First-principles data

Compound; Space group; Case; Method; Remark; Result
Sr6Cu(CN2)2N3; P2_1/c, monoclinic; -; r²SCAN; -; "elastic stiffness constant C44 30.5 GPa; elastic stiffness constant C55 24.2 GPa; elastic stiffness constant C66 23.4 GPa; elastic stiffness constant C15 -6.9 GPa; elastic stiffness constant C25 -2.2 GPa; elastic stiffness constant C35 -4.0 GPa"
barite-type barium fluoroberyllate; -; (210) surface plane, outermost layer F, subsurface F and BaBeF; r²SCAN; -; surface formation energy 0.42 J/m^2
Ca4CrN4; Pnma, orthorhombic; -; r²SCAN; -; E(VB) − E(VB−1) 0.00 eV
Ni4Cu4Zn; I4/mmm; (001) surface, 3.6 Å film; GGA-PBEsol; -; surface formation energy 2.17 J/m^2
Ca3Sn2PbS6; C2/m; -; GW (G0W0 from r2SCAN); doubtful: the gap is so narrow that the bands may be crossed or inverted; theoretical smallest valence-to-conduction band gap at the same k-point 0.138 eV
TiZrCGe; P-6m2; -; HSE; -; DOS within ~0.2 eV of EF 0.269 states/eV per atom
Rb2PbSe2O8; R-3m, rhombohedral; -; GGA-PBEsol; -; "c13 22.83 GPa; c33 66.64 GPa; c44 18.05 GPa; Poisson's ratio (Voigt–Reuss–Hill average) 0.305; aggregate compressional wave velocity VP 3.430 km s⁻¹; polycrystalline transverse sound velocity 1.817 km s⁻¹"
CsKPbCl4; I4mm, tetragonal; -; r2SCAN+rVV10; -; E(VB) − E(VB−1) 1.43 eV